Simulation summary

Crystal & Space group & Case & Method & Remark & Result & experiment \\
\hline
TiRe5N3 & #186 & - & DFT-r2SCAN & - & E_form -0.48 eV per atom & - \\
CuAlSnS4 & Imma & at 300 K & DFT-r2SCAN & - & cubic anharmonicity of the forces at classical thermal amplitudes as a percentage of the harmonic term 17; percent of heat-carrying phonon scattering due to four-phonon processes 7; coherences' conductivity κ_C as a percentage of total lattice thermal conductivity 4 & - \\
wurtzite MgSe & P63mc & +1% biaxial strain in the (0001) plane & r2SCAN+D3(BJ)-ATM & - & lowest zone-centre optic mode frequency (negative when imaginary) 61.30 cm^-1; average ε_∞ 4.240; mean long-wavelength refractive index 2.059; optical birefringence (extraordinary minus ordinary) 0.025 & unstrained MgSe (phase not stated): refractive index = 2.44 (at 589 nm); unstrained MgSe (rock-salt, Fm-3m): electronic permittivity = 5.95 \\
ScCo3Ge2 & #191 & - & DFT-r2SCAN & - & imaginary part of the interband dielectric function at 3 eV 12; imaginary part of the interband dielectric function at 5 eV 9.4 & - \\
Ca2Al3O5(OH)3 & #64 & - & DFT-HSE06 & - & calculated minimum vertical gap between the valence and conduction bands 6.43 eV; calculated band gap with SOC 6.34 eV & - \\
La4CSb2 & #139 & - & r2SCAN+rVV10 & - & lightness (L*) 67; CIELAB a* -4; color parameter b* 0.00; chroma in the CIE L*a*b* colour space 4 & - \\
diamond cubic Si & Fd-3m & Au on Si's site next to P on Si's site & DFT-HSE06 & - & total magnetisation (charge state +1) 1 Bohr magnetons; total magnetisation (charge state -1) 1 Bohr magnetons & - \\
MnPtPdNi5 & #123 & - & PBEsol+DMFT & - & highest long-lived on-site d-electron moment in the paramagnetic (PM) phase 3.504 Bohr magnetons; instantaneous d-shell moment (maximum over sites) 3.671 Bohr magnetons & - \\
DyP5 & #11 & absolute temperature 300 K & DFT-r2SCAN & - & lattice thermal conductivity (κ_l) along [100] 6.2 W m⁻¹ K⁻¹; lattice thermal conductivity along [010] 9.0 W m⁻¹ K⁻¹; c-axis lattice thermal conductivity 7.9 W m⁻¹ K⁻¹ & - \\
C2HN3 & #36 & absolute temperature 300 K & DFT-r2SCAN & - & lattice thermal conductivity (κ_l) along [100] 160 W m⁻¹ K⁻¹; lattice thermal conductivity along [010] 160 W m⁻¹ K⁻¹; c-axis lattice thermal conductivity 190 W m⁻¹ K⁻¹ & - \\
cadmium bromide & #166 & 2D form, N = 4 layers & HSE12s & - & calculated minimum direct energy gap 4.334 eV; reciprocal of the direction-averaged inverse hole effective mass 1.805 mₑ & - \\
C13H12Br2N2Zn & #2 & - & r2SCAN+rVV10 shifted to the HSE06 gap & - & calculated excess of the optical onset over the energy gap 0.05 eV; photon energy hν at the 10 per micron onset of direct absorption 2.58 eV; direct-transition absorption coefficient α(589 nm) 0.00 per μm; maximum theoretical PV efficiency for a 0.5-micrometer-thick absorber (direct absorption only) 11.3 % & - \\
Ba2BiFeS5 & #62 & - & r2SCAN+rVV10 & - & root-mean-square displacement of iron atoms along a at 298 K 0.097 Å; √⟨u_b²⟩ of Fe at 298 K 0.098 Å; √⟨u_c²⟩ of Fe at 298 K 0.100 Å; root-mean-square displacement of sulfur atoms along a at 298 K 0.109 Å; √⟨u_b²⟩ of S at 298 K 0.109 Å; √⟨u_c²⟩ of S at 298 K 0.114 Å & - \\
RbZn2(BO3)Br2 & #155 & - & DFT-r2SCAN & - & max. thickness-shear k² 1.3 %; maximum effective transverse piezoelectric coefficient e_31,f 0.16 C/m²; maximum thin-film energy harvesting figure of merit 0.69 GPa & - \\
Zn20Sn20O60 glass & - & Ti_Sn, mean over sites, Fermi level at the valence band's top, against ω-Ti and grey Sn & DFT-r2SCAN & the same calculation in HSE06 failed its lab check; a learned potential made the glass & formation energy E^f[X^q] at q = +1 -4.36 eV; formation energy E^f[X^q] at q = 0 -4.50 eV & - \\
AcInBiSb & P21/m & spin-orbit: if heavy & the Boltzmann equation for a metal (r2SCAN, scaled by Ziman's formula, with PBEsol's spin-orbit correction) & - & phonon contribution to the resistivity at 77 K from Ziman's formula with the r2SCAN functional and any spin-orbit coupling (SOC) correction 13.52 micro-ohm cm & - \\
NaBa2Fe2N3 & #15 & - & DFT-HSE06 & - & calculated energy gap 1.61 eV & - \\
Na3Bi2SbTe6 & #12 & - & r2SCAN+D3(BJ) & - & effective mass of electrons 0.16 mₑ & - \\
Ca2Pd3ZnSn4 & P-4m2 & - & DFT-r2SCAN & - & unscreened plasma energy of the conduction electrons 5.31 eV; unscreened plasma energy (minimum over polarisation directions) 4.60 eV; lowest-energy plasmon 12.42 eV; localized surface plasmon resonance quality factor −ε_1/ε_2 at 633 nm 0.87; absorptance averaged over the solar spectrum in the opaque limit 35 %; visible light transmission (VLT) through a 10 nm film 45 % & - \\
NiPS4 & #2 & - & r2SCAN+rVV10 & - & Pugh's ratio B/G 1.77; longitudinal elastic wave velocity (v_l) 3.45 km/s; v_t 1.96 km/s; v_m 2.18 km/s; Debye characteristic temperature 224 K; minimum lattice thermal conductivity κ_min 0.49 W m⁻¹ K⁻¹ & - \\
CePtIn & #189 & - & DFT-r2SCAN & - & In quadrupolar asymmetry parameter η_Q 0.91 & - \\
ZrTi3Fe4 & P4/mmm & neutral Fe-on-Ti antisite (site 3 of 3), 32-atom cell & DFT-PBEsol & - & average outward relaxation of the first-neighbor shell around the defect 0.001 Å; maximum atomic displacement in the host lattice 0.063 Å & - \\
Sc2Se2S & #12 & - & DFT-r2SCAN & - & mass-specific heat capacity at 300 K 0.420 J g⁻¹ K⁻¹ & - \\
V(110) on La2SiO5(−101) (X1 oxyorthosilicate structure) & - & - & r2SCAN+rVV10 & - & film–substrate separation 1.49 Å & - \\